Computed values

Li4Cl3Br (space group Pm-3m) by r²SCAN+D3(BJ) => E_f -2.07 eV/atom
chalcopyrite CdSnAs2 (space group I-42d) by r²SCAN+rVV10 => color coordinate L* 68, CIE 1976 a* coordinate 4, CIELAB b* 5, CIE 1976 a,b chroma 7
Sc₃GaO₆ (space group R3̄), Ni_Sc defect by HSE06 => (-/2-) level relative to the valence band maximum 5.38 eV, (-/2-) level's depth below the conduction band minimum 0.88 eV
Li2Ca2P6O18·8H2O (space group P-1) by r²SCAN => computed smallest direct gap 6.19 eV
Ni₂AgIn₂ (space group P4/mbm) by r²SCAN => density of states at the Fermi level 0.44 per eV per atom
alpha-Si₃N₄, Oᵢ defect by r²SCAN with HSE06 band edges => number of unpaired electrons (q = +1) 1, number of unpaired electrons (q = 0) 0.00, number of unpaired electrons (q = -2) 0.00
Ag₂BeGeS₄ (space group I4̄) by r²SCAN => maximum thickness-shear electromechanical coupling coefficient k² 5.5 %, maximum effective transverse piezoelectric coefficient e31,f 0.37 C m⁻², maximum thin-film energy harvesting figure of merit 1.7 GPa
La₃Ag₄In₂ (space group C2/m) by r²SCAN => σ_abs/V for a small spherical nanoparticle in water at λ = 400–700 nm 27 μm²/μm³, σ_abs/V for a small spherical nanoparticle in water at λ = 700–1350 nm 5.9 μm²/μm³